DFT results

[r2SCAN meta-GGA] TiNbO2 (R-3m): cell volume V (hexagonal axes) = 424.8 Å³, number of atoms in the cell = 36
[r²SCAN+U] LiZnFeF6 (P42nm): unit-cell volume (18 atoms) = 198.4 Å³
[HSE12s] Sc3CoGa3Ge2 (P-62m): cell volume V = 150.0 Å³, number of atoms in the cell = 9
[PBE+D3(BJ)] W4Se5Te3 (P3m1): unit cell volume = 257.1 Å³, number of formula units Z = 1, volume per atom = 21.43 Å³
[r²SCAN+rVV10] Ga2Bi2S5 (P-3m1): volume of the conventional unit cell (Z = 1) = 200.8 Å³, volume per atom = 22.31 Å³
[r2SCAN meta-GGA] DyFe2Al (P-3m1): unit-cell volume (Z = 6) = 400.3 Å³, volume per atom = 16.68 Å³
[vdW-DF-cx] CsPbI2Br (Pnma): unit cell volume = 884.4 Å³, number of formula units Z = 4
[DFT (PBEsol)] NiAs-type AlAs: unit cell volume = 71.98 Å³, number of formula units Z = 2
[r2SCAN meta-GGA] GaVO4 (P-1): cell volume V = 450.7 Å³, number of formula units Z = 6, volume per atom = 12.52 Å³
[HSE06 hybrid DFT] AuGeP2 (I-42d): unit-cell volume (16 atoms) = 331.2 Å³, volume per atom = 20.70 Å³
[DFT-LDA] CdMg5S3Te3 (P3m1): cell volume V (Z = 1) = 323.3 Å³, volume per atom = 26.95 Å³
[r²SCAN+U] K2CuNiO4 (Fdd2): volume of the conventional unit cell = 1254 Å³, number of atoms in the cell = 64, volume per atom = 19.59 Å³